Simulation summary

Calculations on Al3PAs2 [P3m1] with GFN1-xTB (tight binding) yield a unit cell volume (6 atoms) of 129.1 Å³.

Calculations on NaTl-type LiCd [Fd-3m] with PET-OMAD-S (machine-learned potential) yield a unit cell volume of 287.5 Å³ and a number of atoms in the cell of 16.

With r²SCAN, we obtain for Ga2Al2Te5Se [P1] a unit cell volume of 310.1 Å³ and a number of formula units Z of 1.

Calculations on monoclinic Fe$_{9}$Ge [C2/m, No. 12] with PBEsol yield a unit cell volume of 221.7 Å³ and a number of atoms in the cell of 20.

With r²SCAN, we obtain for trigonal W$_{4}$IrRhAl$_{6}$ [P-3m1, No. 164] a unit cell volume (12 atoms) of 172.1 Å³.

Calculations on trigonal Pb$_{8}$Tb$_{18}$MgI$_{18}$ [P-3m1, No. 164] with r2SCAN+rVV10 yield a unit cell volume of 1583 Å³ and a number of formula units Z of 1.

With r²SCAN, we obtain for orthorhombic K$_{2}$CoP$_{2}$ [Cmcm, No. 63] a unit cell volume (Z = 4) of 489.6 Å³ and a volume per atom of 24.48 Å³.

Calculations on trigonal SrAg$_{2}$S$_{2}$ [P-3m1, No. 164] with PET-MAD-S 1.6 (machine-learned potential) yield a unit cell volume of 112.1 Å³, a number of atoms in the cell of 5 and a volume per atom of 22.42 Å³.

With PBEsol, we obtain for CeRuAsO [P4/nmm] a unit cell volume of 130.2 Å³ and a number of atoms in the cell of 8.

Calculations on orthorhombic La$_{2}$AuSi [Amm2, No. 38] with PBEsol yield a unit cell volume of 207.7 Å³ and a number of formula units Z of 2.

Calculations on A-lanthana with PBEsol yield a unit cell volume of 79.69 Å³, a number of formula units Z of 1 and a volume per atom of 15.94 Å³.

Calculations on rutile stannic oxide with PBE yield a unit cell volume of 74.98 Å³ and a number of atoms in the cell of 6.

With r²SCAN, we obtain for rhombohedral Mg$_{8}$HfSi$_{7}$F$_{48}$ [R-3, No. 148] a unit cell volume (hexagonal axes, 192 atoms) of 2229 Å³.

Calculations on orthorhombic SmAlSF$_{4}$ [Cmcm, No. 63] with r2SCAN+rVV10 yield a unit cell volume of 394.0 Å³ and a number of formula units Z of 4.

With HSE06, we obtain for monoclinic Cd$_{2}$Zn [C2/m, No. 12] a unit cell volume (Z = 2) of 121.6 Å³.

With PBE+U, we obtain for K2Fe4O7 [P-31m] a unit cell volume (Z = 1) of 167.0 Å³ and a volume per atom of 12.85 Å³.

Calculations on Ba2Mg3AgSn4 [P-4m2] with r²SCAN yield a unit cell volume of 286.1 Å³ and a number of atoms in the cell of 10.

Calculations on NiPdCu8In2 [Immm] with r²SCAN yield a unit cell volume of 318.8 Å³ and a number of formula units Z of 2.

With r²SCAN, we obtain for Mg3Fe2H14 [Pm] a unit cell volume (Z = 1) of 137.2 Å³ and a volume per atom of 7.220 Å³.

Calculations on hexagonal AlCu [P-6m2, No. 187] with RPBE yield a unit cell volume (2 atoms) of 27.99 Å³ and a volume per atom of 14.00 Å³.

With PBEsol, we obtain for Li2O [Fm-3m] a unit cell volume (Z = 4) of 96.05 Å³ and a volume per atom of 8.004 Å³.

With HSE06, we obtain for rhombohedral AgHg$_{2}$Ga [R3m, No. 160] a unit cell volume (hexagonal axes) of 250.9 Å³, a number of formula units Z of 3 and a volume per atom of 20.91 Å³.

Calculations on trigonal SrAu$_{2}$AgZn$_{2}$ [P-3m1, No. 164] with WC yield a unit cell volume (Z = 1) of 120.9 Å³.

Calculations on HfCrP [P-62m] with HSE03 yield a unit cell volume of 126.8 Å³, a number of formula units Z of 3 and a volume per atom of 14.09 Å³.